First-principles data

r2SCAN+U run on Cs2KWF6 (#166) finished: cell volume V (hexagonal axes) = 1245 Å³, number of atoms in the cell = 60, volume per atom = 20.75 Å³
LDA run on MgHgZn3S5 (#160) finished: unit cell volume (hexagonal axes, 30 atoms) = 613.0 Å³
HSE run on BaPtSi3 (#107) finished: cell volume = 194.5 Å³, number of atoms in the cell = 10
GGA-PBE run on NiTi2 (#225) finished: unit cell volume (Z = 4) = 200.0 Å³
r²SCAN run on Al2Ga3Sb2As3 (#8) finished: cell volume = 503.0 Å³, number of formula units Z = 2, volume per atom = 25.15 Å³
HSE run on YbAlO3 perovskite finished: unit cell volume (20 atoms) = 199.4 Å³
r²SCAN run on Cs2PbTa2O7 (#42) finished: conventional cell volume (Z = 4) = 789.1 Å³
HSE run on BeZn2SeTeS (#8) finished: unit cell volume (24 atoms) = 522.1 Å³
r2SCAN+rVV10 run on Th2CSb (#166) finished: volume of the unit cell (hexagonal axes, 12 atoms) = 299.3 Å³
r2SCAN+rVV10 run on Ba2SrMg2As4 (#12) finished: unit cell volume = 507.1 Å³, number of formula units Z = 2
PET-OMat-S (machine-learned potential) run on Co3Al2B2 (#65) finished: cell volume V (14 atoms) = 137.5 Å³, volume per atom = 9.821 Å³
GFN1-xTB (tight binding) run on In3GaN4 (Pm) finished: unit cell volume = 128.8 Å³, number of formula units Z = 1, volume per atom = 16.11 Å³
r²SCAN run on AuSn5As4 (#139) finished: volume of the unit cell = 473.2 Å³, number of atoms in the cell = 20
HSE run on Ag2B (#71) finished: cell volume V = 88.45 Å³, number of formula units Z = 2
r²SCAN run on Y4CSe (#15) finished: unit cell volume (24 atoms) = 618.2 Å³
r²SCAN run on La2Pd4PtGe3 (#115) finished: volume of the conventional unit cell = 195.6 Å³, number of formula units Z = 1
GGA-PBE run on MnCuInAl (#99) finished: volume of the unit cell (4 atoms) = 61.07 Å³
GGA-PBEsol run on Au2MnSiS3Te (#8) finished: unit cell volume = 347.2 Å³, number of formula units Z = 2, volume per atom = 21.70 Å³
GGA-PBE run on CoCuGeSi (#31) finished: unit cell volume = 106.5 Å³, number of formula units Z = 2
LDA run on Cd4ZnSe5 (#166) finished: cell volume (hexagonal axes, 30 atoms) = 632.6 Å³, volume per atom = 21.09 Å³
r2SCAN+rVV10 run on KTlPb2S3 (#5) finished: cell volume V = 828.2 Å³, number of atoms in the cell = 28
r²SCAN run on Ba2PtPdPb4 (#38) finished: unit cell volume = 462.8 Å³, number of formula units Z = 2, volume per atom = 28.92 Å³
MS2 run on Pb4(BO3)2(SO4) (P21/c) finished: volume of the unit cell (68 atoms) = 992.8 Å³
rev-vdW-DF2 run on Sc8Se6Te5S (#6) finished: cell volume = 523.1 Å³, number of formula units Z = 1